Simulation summary

At the GFN1-xTB (tight binding) level, Sn₄Ge₃Si₃ (space group Imm2) shows a volume of the unit cell (20 atoms) of 534.0 Å³.
At the PET-MAD-S 1.6 (machine-learned potential) level, Fr2CdTe2 (space group Ibam) shows a volume of the unit cell of 960.0 Å³ and a number of formula units Z of 4.
According to DFT (r2SCAN), Si5CSn4 (space group R3m) has a volume of the unit cell (hexagonal axes, 30 atoms) of 704.7 Å³ and a volume per atom of 23.49 Å³.
According to DFT (r2SCAN), CoTcHf₂ (space group Fm3̄m) has a volume of the unit cell (Z = 4) of 263.8 Å³.
According to DFT (r2SCAN), Na₃TeH (space group Pm3̄m) has a volume of the unit cell (5 atoms) of 104.4 Å³ and a volume per atom of 20.89 Å³.
At the HSEsol level, AuAgFe₄Y₆ (space group I4/mmm) (remark: doubtful: it relaxed to a cell whose proportions differ from the given one's by over 8%) shows a volume of the unit cell (24 atoms) of 535.2 Å³.
At the DFT-PBEsol level, Zn₂Li₂Sr₃As₄ (space group P3̄m1) shows a volume of the unit cell (Z = 1) of 248.4 Å³ and a volume per atom of 22.58 Å³.
According to DFT (r2SCAN), V₄C (space group I4₁/amd) has a volume of the unit cell (Z = 4) of 235.8 Å³.
According to DFT (r2SCAN), Hf2PdC (space group Cmcm) has a volume of the unit cell (Z = 4) of 247.2 Å³.
According to PET-OMat-S (machine-learned potential), GaPt₈ (space group I4/mmm) has a volume of the unit cell of 278.3 Å³, a number of formula units Z of 2 and a volume per atom of 15.46 Å³.
According to r2SCAN+rVV10, CuBiTeSe (space group P6₃mc) has a volume of the unit cell of 210.2 Å³ and a number of formula units Z of 2.
According to r2SCAN+rVV10, CuNiYLa (space group Amm2) has a volume of the unit cell (Z = 2) of 175.7 Å³ and a volume per atom of 21.96 Å³.
At the DFT (r2SCAN) level, Ag3Sb (space group I4/mmm) shows a volume of the unit cell of 155.9 Å³, a number of formula units Z of 2 and a volume per atom of 19.49 Å³.
According to PET-OMat-S (machine-learned potential), Cd8S3Te5 (space group P3m1) has a volume of the unit cell of 517.5 Å³ and a number of formula units Z of 1.
According to PET-OMAD-S (machine-learned potential), PbTaTi₂ (space group P4/mmm) has a volume of the unit cell of 73.14 Å³ and a number of atoms in the cell of 4.
According to r2SCAN+U, TiCo₃O₆ (space group R3) has a volume of the unit cell (hexagonal axes) of 296.4 Å³ and a number of atoms in the cell of 30.
At the EAM (force field) level, PtCo₂Fe (space group C2/m) shows a volume of the unit cell of 92.34 Å³ and a number of formula units Z of 2.
At the MACE-MPA-0+D3(BJ) (machine-learned potential) level, H₄AlInCl₁₀ (space group P1) shows a volume of the unit cell of 402.7 Å³ and a number of atoms in the cell of 16.
At the DFT (r2SCAN) level, NaCaGd2Y3O5Br2Cl4 (space group Cm) shows a volume of the unit cell of 792.0 Å³ and a number of atoms in the cell of 36.
According to DFT-PBEsol, GaInSb₂O₈ (space group P1̄) has a volume of the unit cell of 139.5 Å³, a number of atoms in the cell of 12 and a volume per atom of 11.62 Å³.
According to PET-OMAD-S+D3(BJ) (machine-learned potential), SnPbTi2O6 (space group I4mm) (remark: doubtful: it relaxed to a cell whose proportions differ from the given one's by over 8%) has a volume of the unit cell (20 atoms) of 243.3 Å³ and a volume per atom of 12.16 Å³.
At the GFN1-xTB (tight binding) level, Sn₂Ge₅C (space group R3m) shows a volume of the unit cell (hexagonal axes, Z = 3) of 543.1 Å³ and a volume per atom of 22.63 Å³.
At the hybrid DFT (HSE06) level, Zr₃Hf₃GeSi₂ (space group P6̄2m) shows a volume of the unit cell of 175.8 Å³, a number of formula units Z of 1 and a volume per atom of 19.53 Å³.
At the r2SCAN+rVV10 level, Li2TlTmCl6 (space group R-3) shows a volume of the unit cell (hexagonal axes) of 815.4 Å³ and a number of formula units Z of 3.
At the r2SCAN+D3(BJ) level, SO₃ (sulfur(VI) oxide) (space group P2₁/c) (remark: doubtful) shows a volume of the unit cell (Z = 4) of 207.7 Å³.
At the r2SCAN+rVV10 level, Sc₂ErRb₃S₆ (space group C2/m) shows a volume of the unit cell (24 atoms) of 594.5 Å³ and a volume per atom of 24.77 Å³.
According to DFT-PBEsol, BiGa2AlN4 (space group Ama2) has a volume of the unit cell (32 atoms) of 416.7 Å³.
At the DFT (r2SCAN) level, Al₂Au₃CuZr₂ (space group P3m1) shows a volume of the unit cell (Z = 1) of 141.8 Å³.
According to r2SCAN+D3(BJ)-ATM, ZrCuP₂ (space group P4/nmm) has a volume of the unit cell (8 atoms) of 119.1 Å³ and a volume per atom of 14.89 Å³.
At the MACE-MPA-0 (machine-learned potential) level, MoVN₂ (space group P4/mmm) shows a volume of the unit cell of 37.65 Å³ and a number of formula units Z of 1.
At the DFT (r2SCAN) level, MgZn2S3 (space group Cmc21) shows a volume of the unit cell of 493.4 Å³, a number of atoms in the cell of 24 and a volume per atom of 20.56 Å³.
At the MACE-MPA-0 (machine-learned potential) level, NiCo₄RhPt₂ (space group P4/mmm) shows a volume of the unit cell (8 atoms) of 102.4 Å³.